Calculated properties

NbRhSn half-Heusler | r²SCAN | total magnetization: 0.00 μB per formula unit
TaFePt₂ in I4/mmm, #139 | rev-vdW-DF2 | total magnetization: 2.11 μB per formula unit
BaMgTl₃ in I-4m2, #119 | PBEsol | total magnetization: 0.00 μB per formula unit
Cs₃ErV₂O₈ in P-3m1, #164 | HSE06 (remark: another spin order may be lower) | total magnetization: 3.00 μB per formula unit
PbBi₂Se₄ in R-3m, #166 | r2SCAN+rVV10 | total magnetization: 0.00 μB per formula unit
LaW8O24 in I4/mmm | r2SCAN+U | total magnetization: 0.00 μB per formula unit
boron subarsenide (B₆As) | r2SCAN+rVV10 | total magnetization: 0.00 μB per formula unit
Li₂CoSiO₄ in I-4, #82 | r2SCAN+U | total magnetization: 0.00 μB per formula unit
Hf₃Ti₂C in P6₃/mmc, #194 | PBEsol | total magnetization: 0.00 μB per formula unit
hexagonal CrH in P6₃/mmc, #194 | rev-vdW-DF2 | total magnetization: 0.00 μB per formula unit
Ni3Pd in Fmmm | optPBE-vdW (remark: another spin order may be lower) | total magnetization: 2.28 μB per formula unit
TiMo₂CrB₄ in Amm2, #38 | PBEsol | total magnetization: 0.00 μB per formula unit
BiCoMn2O6 in P21/c | r2SCAN+U+rVV10 (remark: the magnetic order is undecided) | total magnetization: 4.0 μB per formula unit
V₄Ni₇Sb₄ in P-42m, #111 | r²SCAN | total magnetization: 0.00 μB per formula unit
Be2Ga5P5Se2 in R3m | HSE06 | total magnetization: 0.00 μB per formula unit
Rb₂NbSbO₆ in P2₁/m, #11 | r²SCAN | total magnetization: 0.00 μB per formula unit
RuCoNi in P3m1 | PBEsol+SOC (remark: another spin order may be lower) | total magnetization: 2.14 μB per formula unit
CuSnO₃ in Ibca, #73 | r2SCANh | total magnetization: 0.00 μB per formula unit
InGeTe in R-3m | r2SCAN+rVV10 | total magnetization: 0.00 μB per formula unit
V2AlN in P63/mmc | r²SCAN | total magnetization: 0.00 μB per formula unit
UPTe in P4/nmm, #129 | PBEsol+U (remark: another spin order may be lower) | total magnetization: 2.09 μB per formula unit
LiMgPdSn-type TiFeCoSn | r²SCAN (remark: doubtful; other calculations of this phase find no net moment) | total magnetization: 1.83 μB per formula unit
Ca5(O2)4Cl2 in C2 | r²SCAN | total magnetization: 0.00 μB per formula unit
LiMnCrTi₃(PO₄)₆ in R3, #146 | r2SCAN+U | total magnetization: 2.00 μB per formula unit
K₃NbS₄ in Pnma, #62 | r2SCAN+rVV10 | total magnetization: 0.00 μB per formula unit
Rb₂Zn₂AsP in P-6m2, #187 | r²SCAN | total magnetization: 0.00 μB per formula unit
Hg3Ga2Br8 in P-1 | r2SCAN+rVV10 | total magnetization: 0.00 μB per formula unit
FeCo2Ni in I-4m2 | rMS-RPBEl | total magnetization: 6.65 μB per formula unit
Y₂HfN₃ in Fddd, #70 | r²SCAN | total magnetization: 0.00 μB per formula unit
BaNi₂Sn₂O₇ in I4/mmm, #139 | PBEsol+SOC (remark: not the ground state) | total magnetization: 3.79 μB per formula unit
LiCrHfSe₄ in P2/m, #10 | r²SCAN | total magnetization: 0.00 μB per formula unit
NaBa₇Bi₃Te₃ in R3, #146 | r2SCAN+rVV10 | total magnetization: 0.00 μB per formula unit